crystal & symmetry & system & functional & mean electron mass [electron masses] \\
\hline
Ce3WO6Cl3 & P63/m & - & r2SCAN+U & 6.10 \\
AgLiWO4 & C2 & chemically ordered, C2 & EV93 & 3.28 \\
Ga4TeSe2S & Pm & - & rVV10 & 0.10 \\
CsCaHF2 & P4/mmm & - & DFT (r2SCAN) & 0.81 \\